Simulation summary

orthorhombic germanium(II) sulfide, Ge 3d core level, reference: germanium, in space group 227
functional: r²SCAN
binding energy with respect to the top of the valence band: 29.92 eV
core-level shift: 0.56 eV
initial-state core-level shift: 0.03 eV
final-state contribution to the core-level shift: 0.53 eV

Sr₂MgGe₂O₇ melilite, Ge 3d5/2 core level
functional: HSE
binding energy with respect to the top of the valence band: 27.88 eV

La1 O12 Y7 (C2/c, No. 15), O 1s core level
functional: HSE
binding energy with respect to the top of the valence band: 525.99 eV

orthorhombic lanthanum gallium oxide, La 3d5/2 core level
functional: HSE
binding energy with respect to the top of the valence band: 827.24 eV

Ga6 La4 O15 (Ima2, No. 46), O 1s core level
functional: HSE
binding energy with respect to the top of the valence band: 526.97 eV

Bi2(SeO3)2(SeO4) (C2/c), Se 3d5/2 core level
functional: HSE
binding energy with respect to the top of the valence band: 55.83 eV

alpha-NbO2 (I41/a), Nb 3d core level, reference: niobium, in space group 229
functional: r²SCAN
binding energy with respect to the top of the valence band: 205.06 eV
core-level shift: 2.76 eV
initial-state core-level shift: 2.09 eV
final-state contribution to the core-level shift: 0.68 eV

ordered Sn₀.₁₂₅Ge₀.₈₇₅Te (R3m, No. 160), Ge 3d core level, reference: germanium, in space group 227
functional: r²SCAN
binding energy with respect to the top of the valence band: 29.94 eV
core-level shift: 0.58 eV
initial-state core-level shift: 0.64 eV
final-state contribution to the core-level shift: -0.06 eV